DFT results

* CsSrCaO$_6$I [R3, #146]: HSE06 hybrid DFT (remark: doubtful: it includes the strain energy of another functional's geometry) energy of mixing from CsSr2O6I and CsCa2O6I in the R3 structure -11.06 meV/atom